hexagonal Ta4WN5 (tantalum tungsten nitride) [P-6m2] / r2SCAN / volume of the unit cell 107.0 Å³ / number of formula units Z 1
rhombohedral Ge3Ga2Te6 [R3m] / rev-vdW-DF2 / cell volume V (hexagonal axes) 899.3 Å³ / number of formula units Z 3
orthorhombic Ce2HfVN5 (cerium hafnium vanadium nitride) [Cmc21] / r2SCAN / unit cell volume 462.2 Å³ / number of formula units Z 4 / volume per atom 12.84 Å³
monoclinic Ba2Zn2(AsO4)2(TeO3) [P21/c] / PBE0 / cell volume (Z = 4) 1150 Å³
tetragonal intermetallic BaAuSn3 [P4/nmm] / r2SCAN / volume of the unit cell 289.4 Å³ / number of atoms in the cell 10
monoclinic In5Se (indium selenide) [Cm] / PBEsol / volume of the conventional unit cell (12 atoms) 315.5 Å³
cubic intermetallic Au7Co [Fm-3m] / r2SCAN (remark: not the ground state) / cell volume 544.5 Å³ / number of formula units Z 4
trigonal Hf3TiP4 (hafnium titanium phosphide) [P3m1] / SevenNet-0 (machine-learned potential) / cell volume V 139.9 Å³ / number of atoms in the cell 8
TaGeSi [P3212] / PBEsol / cell volume V 136.6 Å³ / number of atoms in the cell 9
rhombohedral Se [R-3m] / MACE-MPA-0+D3(BJ) (machine-learned potential) / unit-cell volume (hexagonal axes) 147.6 Å³ / number of atoms in the cell 6
tetragonal LaZr2N3 (lanthanum zirconium nitride) [I4/mmm] / PBEsol / volume of the unit cell 165.5 Å³ / number of formula units Z 2
tetragonal CaIn2Se4 (calcium indium selenide) [I-4] / PBE / unit cell volume 424.6 Å³ / number of formula units Z 2 / volume per atom 30.33 Å³